First-principles data

Task: estimate the r2SCAN+rVV10 result for Cs2TcP2 [Ibam].
Answer: unit cell volume (20 atoms) 646.8 Å³

Task: estimate the r²SCAN result for CdCu2GeTeS3 [Cm].
Answer: cell volume (16 atoms) 348.3 Å³